DFT results

According to DFT-r2SCAN, In4GeSb2Te (I-42m) has a density of 5.51 g/cm^3 and an E_hull (compound itself excluded from the hull) of -3 meV/atom.
According to r²SCAN+SOC, Si (Cm) has an energy separation of the spin-split valence bands of 0.00 meV and a conduction-band spin splitting Δ_c of 0.00 meV.
According to r²SCAN+SOC, Ruddlesden–Popper SnCs2I2Cl2 has an undoped Seebeck coefficient α at 900 K (scattering rate ∝ DOS) of 173 uV/K.
Experimentally, MoSe2 (2H, P63/mmc) has a smallest direct gap of 1.69 eV (single crystal, 77 K, A exciton series limit, E perpendicular to c, exciton absorption series) and a band gap of 1.09 eV (bulk). According to GW (G₀W₀@r²SCAN), MoSe2 (molybdenum selenide) (P-6m2) has a calculated minimum vertical gap between the valence and conduction bands of 1.82 eV, a quasiparticle residue at the top of the valence band of 0.74, a quasiparticle residue at the bottom of the conduction band of 0.75, a calculated electronic band gap E_g with SOC included of 1.37 eV and a calculated smallest same-k valence-to-conduction gap with SOC of 1.75 eV.
According to DFT-r2SCAN, B27 FeB (temperature: 300 K) has a heat-carrier mean free path (median) of 65 nm, a median v_g (heat carriers) of 3.7 km s⁻¹ and a median heat-carrier lifetime of 19 ps.
At the DFT-HSE06 level, Cu4LiB10C10N10I5 (P1) shows a calculated E_g of 0.85 eV.
According to DFT-r2SCAN, Eu(CH3ON)2(HCO2)3 (C2) has a phonon cutoff frequency of 3559 cm^-1, a frequency of the highest longitudinal optical (LO) mode at the Γ point of 3559 cm^-1, an average phonon frequency ⟨ω⟩ of 981 cm^-1, a Θ_D from the first moment of the phonon DOS of 1883 K, a largest phonon DOS gap of 1222 cm^-1 and a zero-point energy (ZPE) of 182.5 meV/atom.
According to DFT-r2SCAN, Ba3SiTe4Br2 (Cmc2_1) (temperature: 300) has a r2SCAN Boltzmann-transport lattice thermal conductivity κ_l along the best-conducting direction at room temperature of 0.93 W/m-K, a κ_L (avg., isotopically pure, 300 K, r2SCAN-BTE) of 0.71 W/m-K, a relative weight of four-phonon processes in the scattering of heat-conducting phonons at room temperature (r2SCAN Boltzmann transport) of 8.3 %, a Λ_50 at room temperature (phonon BTE, r2SCAN) of 26.8 nm, a lattice thermal conductivity along the a axis at room temperature from the Boltzmann transport equation with r2SCAN of 0.56 W/m-K and a b-axis lattice thermal conductivity at room temperature from the Boltzmann transport equation with r2SCAN of 0.60 W/m-K.
According to DFT-r2SCAN, KAuZrS3 (P21/m) has an absolute value of the nuclear quadrupole coupling constant of zirconium of 19.0 MHz and a highest-frequency Zr NQR line of 5.12 MHz.
At the DFT-r2SCAN level, 4H-SiC covered by a-B0.7Sc0.3O0.91N0.39 (remark: a learned potential made the glass) shows a mass density of the insulator of 2.349 g/cm^3 and an ε_∞ of the gate dielectric of 3.078.
At the DFT-r2SCAN level, SrLi2GeO4 (I-42m) shows an average volume per atom of 11.7 Å³ per atom.
According to DFT-r2SCAN, LaCo2Zn3 intermetallic (Pmma) has an elastic stiffness constant C44 of 41.9 GPa, an elastic stiffness constant C55 of 42.5 GPa and an elastic stiffness constant C66 of 51.7 GPa.